Computed values

SeOBr2 (space group C2/c) was studied in r²SCAN+D4, where its unit-cell volume equals 889.3 Å³ and its number of atoms in the cell equals 32.